{"formula": "LiLaF4", "sg": "I41/a", "xc": "Slack's formula on r²SCAN's elastic constants", "lattice thermal conductivity at 300 K by Slack's formula [W/(m K)]": 1.4}